{"formula": "C₅H₁₂CdCl₃N", "sg": "Cc, #9", "xc": "r2SCAN+rVV10 and r2SCAN", "largest harvesting figure [GPa]": 0.24}
{"formula": "Sm₄O₄Se₃", "sg": "Amm2, #38", "xc": "DFT-r2SCAN", "largest harvesting figure [GPa]": 20.5}